orthorhombic ScSi3 (Pmma)
functional: r2SCAN
mass density: 2.81 g/cc
energy above the convex hull of competing phases: 47 meV/atom
energy of cohesion: 4.90 eV per atom
density of states at the Fermi level: 0.28 per eV per atom

monoclinic GaAu2Cu6 (C2/m)
functional: r2SCAN
avg. Im ε_inter for λ from 800 to 2500 nm: 48

trigonal PdPtTe3S (P3m1)
functional: r2SCAN+D3(BJ)
volume per atom: 23 Å³/atom

monoclinic PNO2Br6 (C2/m)
functional: rVV10
volume per atom: 25 Å³/atom

tetragonal Hg2Pd5Ti (P4/mmm)
functional: r2SCAN
energy above the convex hull of competing phases: 21 meV/atom
density of states at the Fermi level: 0.23 per eV per atom

rhombohedral CoFe3Nb2 (R-3m)
functional: r2SCAN
normalized volume derivative of the magnetic moment, (V/M)(dM/dV): 1.23
incompressibility K: 177 GPa

(100)-oriented monoclinic GaLa4Sb surface (C2/c), film thickness 8.2 Å
functional: PBEsol
WF: 2.7 eV

triclinic C9H12N4S (P-1)
functional: r2SCAN+rVV10
electric field gradient (EFG) Vzz at sulfur nuclei: 21.3 ×10²¹ V/m²
asymmetry parameter η of the S EFG tensor: 0.77
absolute value of the nuclear quadrupole coupling constant of sulfur: 35.8 MHz
highest S NQR frequency: 19.6 MHz

trigonal C6H18Cl2N18NiO4 (P3)
functional: r2SCAN+rVV10
heat of formation: -0.1 eV per atom

orthorhombic SnGaZnSb3 (Imm2), neutral missing Sb atom (v_Sb) (next to 2 Sn and 2 Zn), supercell size: 30 atoms, reference: pure elements
functional: HSE06
remark: doubtful: it includes the strain energy of another functional's geometry
E_form: 1.3 eV

orthorhombic ordered Ba0.5Ca1.5Ge (Pmc2_1)
functional: HSE06
computed minimum direct energy gap: 0.71 eV
computed band gap in the presence of spin-orbit coupling: 0.70 eV

Tl2PdAs2Se6 (P-3)
functional: r2SCAN+rVV10
electric field gradient (EFG) Vzz at selenium nuclei: -36.8 ×10²¹ V/m²
asymmetry parameter η of the Se EFG tensor: 0.63